Th2N2Te [I4/mmm], at 300 K
functional: r²SCAN
force from third-order IFCs as % of that from second-order IFCs at classical thermal displacements: 12
four-phonon scattering as a percentage of all scattering of heat-carrying phonons: 14
coherences' conductivity κ_C as a percentage of total lattice thermal conductivity: 1